Computed values

[r²SCAN] Au2Ag3 (space group R-3m), on the lattice of Ni2Ag3: lowest zone-center optical phonon frequency (negative if imaginary) = 49.64 1/cm
[r²SCAN+rVV10 with HSE06 band edges] Nb2PS10 (space group P21212), interstitial H, in the growth that favours it most (remark: further charges may be stable): defect formation energy with EF halfway between the VBM and CBM = 0.46 eV
[r²SCAN+rVV10] NdHf3S6 (space group C2/m): lowest principal plasma energy = 2.52 eV, ratio of the second-largest to the largest principal plasma energy = 0.97, total solar absorptance of a smooth, flat surface = 58 %, visible light transmittance of a film 10 nm thick = 71 %, quasi-static Q_LSPR (−ε1/ε2) at 633 nm = 0.00, 633 nm reflectivity = 23 %
[r²SCAN] ZrNb3V8 (space group P3m1): Vzz at the Zr nucleus = 1.93 ×10²¹ V/m², zirconium electric field gradient (EFG) asymmetry parameter = 0.00, absolute value of the nuclear quadrupole coupling constant of zirconium = 8.20 MHz, max. NQR freq. (Zr) = 2.46 MHz
[r²SCAN] UAuSi (space group P-6m2): silicon 3p occupation number per atom = 3.0, normalized first moment of the occupied Si 3p projected density of states about EF = -2.99 eV
[r²SCAN+rVV10] Rb2Ag2ZrSe3S (space group P1): rubidium 4p occupation number per atom = 6.0, centroid of the occupied Rb 4p PDOS (E_VBM = 0) = -10.89 eV, silver 4d occupation number per atom = 9.8, centroid of the occupied Ag 4d PDOS (E_VBM = 0) = -3.53 eV, zirconium 4d occupation number per atom = 2.9, selenium 4p occupation number per atom = 4.8
[GGA-PBEsol] K2Na2SSe (space group P4mm): n at 193 nm = 1.610, 193 nm extinction coefficient = 1.578, directionally averaged long-wavelength refractive index = 1.947, optical anisotropy Δn (ne − no) = -0.006
[r²SCAN] Sc2Co3Cu (space group R-3m), (02-21) slab: vacuum work function = 3.82 eV
[r²SCAN] Y3Rh2Cu (space group P4/mmm): imaginary dielectric function ε2 (interband only) at 0.5 eV = 49, imaginary dielectric function ε2 (interband only) at 0.75 eV = 35, imaginary dielectric function ε2 (interband only) at 1 eV = 30, imaginary dielectric function ε2 (interband only) at 1.25 eV = 22, imaginary dielectric function ε2 (interband only) at 1.5 eV = 16, imaginary dielectric function ε2 (interband only) at 2 eV = 9.9
[MS-PBEl] α-V2O5, [001], [010] shear strain component = +4.5%: theoretical band-gap energy = 2.03 eV; vs expt.: unstrained V2O5 (Pmmn): band gap = 2.2 eV
[r²SCAN] Sr2CuFeO3S (space group P4/nmm), neutral S vacancy (V_S), under sulfur-rich conditions: formation energy before relaxation = 3.61 eV, variation of the total magnetic moment = 0.0 Bohr magnetons
[r²SCAN] Ba2Ag4GaSn3 (space group P-4m2): minimum Ag–Ga interatomic distance = 2.79 angstrom, minimum Ag–Sn interatomic distance = 2.79 angstrom, minimum Ba–Sn interatomic distance = 3.64 angstrom
[r²SCAN] Y2RhZn2 (space group C2/c): product of resistivity and electron mean free path along the least favourable axis = 29.5 ×10⁻¹⁶ Ω m²
[r²SCAN with HSE06 band edges] 1:2 ordered perovskite Ba3MgTa2O9, Ti atom occupying a Ta lattice site (Ti_Ta): (0/−) level relative to the valence band maximum = 0.97 eV, (0/−) level's depth below the conduction band minimum = 3.89 eV
[r²SCAN+rVV10] AgCuZnGeTe4 (space group I-4): C16 = -0.5 GPa
[r²SCAN with HSE06 band edges] LiAuF4 (space group C2/c), Eu atom occupying a Li lattice site (Eu_Li): (2+/+) level relative to the valence band maximum = 1.67 eV, (2+/+) level's depth below the conduction band minimum = 2.67 eV
[HSE06] Ga2Te5 (space group Cc): theoretical single-layer band gap = 1.53 eV
[r²SCAN, from the Fermi surface] Ti3V2Sn3 (space group P63/mcm): mean free-carrier plasma frequency ωpl = 1.64 eV
[GGA-PBEsol] SrMgAlSn2 (space group I-4m2), neutral Sn interstitial, 45-atom cell, from the pure elements: formation energy = 1.53 eV
[r²SCAN+DMFT at 600 K with J = 0.25 eV] Ti2O3 (space group Ia-3), j: 0.25, double counting: following, bands: r2scan, kelvin: 600: magnetic-ion share of the DMFT DOS at the gap edge where that share is smaller (0 if gapless or if a wide band sets the gap) = 0.00 %
[r²SCAN+U] NiGa2TeO6 (space group C2/c): minimum Ga–O interatomic distance = 1.82 angstrom, minimum Te–O interatomic distance = 2.00 angstrom, minimum Ni–O interatomic distance = 2.03 angstrom
[r²SCAN] Ba8PtAs2 (space group C2/m): total ms (with SOC) = 1.21 μB per formula unit
[r²SCAN] Ba2MoSnAs4 (space group Pnnm): theoretical smallest direct gap = 0.30 eV
[MEAM (force field)] Mn3Ni (space group P63/mmc): average volume per atom = 12.1 Å³ per atom
[DD-r²SCANH with spin-orbit coupling] BaBiCl5 (space group C2/c): theoretical band-gap energy = 3.92 eV
[r²SCAN] Sr2Ga2SiO7 (space group P21): dominant Raman mode frequency = 511 1/cm, area fraction of the most intense Raman line in per cent = 15, Raman scattering efficiency S of the strongest mode = 21 ×10⁻⁹ per cm per sr, total Raman scattering efficiency S = 140 ×10⁻⁹ per cm per sr, isotropic average of the electronic dielectric tensor = 2.98
[r²SCAN] MgPtAuZn (space group F-43m): Re(ε) at 633 nm = -11, dielectric loss factor ε″ at 633 nm wavelength = 6.8
[r²SCAN+rVV10] Li2MgSnSe4 (space group I-42m), (001) slab (remark: may be polar): E_surf = 1.05 J/m^2
[HSE06] YGeF7 (space group P21/c): theoretical band-gap energy = 8.71 eV
[r²SCAN+U+rVV10] RbBa2CrBr8 (space group P2/m): mean local plus induced spin moment per Cr atom = 3 Bohr magnetons
[r²SCAN] LiSr2OsN4 (space group P21/m): hull distance = 0.0 meV per atom, crystal binding energy relative to isolated atoms = 4.74 eV per atom, ρ = 6.00 g cm⁻³, formation energy with SOC = -0.685 eV per atom
[r²SCAN] ordered Zr0.5Ti0.5Cu2 (space group P4/mmm): B0 = 142 GPa